DFT results

r2SCAN+rVV10 shifted to the HSE06 gap run on Rb2SmYTe4 (space group P2/m) finished: refractive index along c* at a wavelength of 589 nm = 2.59, RI at 589 nm (along a) = 2.87, nb(589 nm) = 2.88